First-principles data

| Formula | Symmetry | Method | Result |
|---|---|---|---|
| Y2CrTiO6 | P21/c | r2SCAN+U | C46 -4.8 GPa |
| Br8 Cs1 Fe2 Mn1 | Cm | HSE | computed lowest direct bandgap 1.54 eV |